{"formula": "KSiAsTe", "sg": "Pca21", "xc": "r2SCAN", "hydrostatic piezoelectric coefficient dh [pC/N]": 1.7, "minimum principal piezoelectric strain coefficient for a field along the polar axis [pC/N]": -0.3, "highest piezoelectric charge constant in shear [pC/N]": 2.7, "highest piezoelectric coupling k² for thickness-shear vibration [%]": 0.2}